Task: estimate the r²SCAN result for La3Cu4Sb4O2 (space group I4/mmm).
Answer: abs. cross section per particle volume (small sphere in water, 400–700 nm) 14 μm²/μm³ and abs. cross section per particle volume (small sphere in water, 700–1350 nm) 6.5 μm²/μm³

Task: estimate the SevenNet-0 (machine-learned potential) result for NiVBaP2 (space group I-4m2).
Answer: incompressibility 85 GPa

Q: What does r2SCAN+rVV10 give for NaGaCl4 (space group P212121)?
A: The maximum phonon frequency is 399 cm⁻¹, the highest LO phonon frequency at Γ is 399 cm⁻¹, the average phonon frequency is 167 cm⁻¹, the Debye temperature θD from the average phonon frequency is 320 K, the maximum phonon gap is 127 cm⁻¹ and the ZPE is 31.0 meV atom⁻¹.

Q: What does a fit to the RPA's screening (on r2SCAN's bands) give for URbO3Br (space group P21/m)?
A: The range-separation parameter μ is 1.27 Å⁻¹.

Q: What does r²SCAN give for YbGa6 (space group P4/nbm) (remark: has imaginary modes)?
A: The phonon ω_min (imaginary modes negative) is -55 cm⁻¹ and the maximum phonon frequency is 278 cm⁻¹.

Task: estimate the HSE06 result for Sc on Mg's site in Mg3As2 (space group Ia-3) (remark: further charges may be stable).
Answer: (+/0) level relative to the valence band maximum 2.02 eV and (+/0) level's depth below the conduction band minimum 0.03 eV

Q: What does r²SCAN give for C(Ge)^{0} (site 2 of 5) in Sn3Si5C3Ge5 (space group Pm) (32 atoms per supercell, pure elements as reference)?
A: The E_f is 1.7 eV.

Task: estimate the HSE06 result for Ag4SrBr8 (space group R-3m).
Answer: calculated bandgap Eg for a single spin orientation 4.09 eV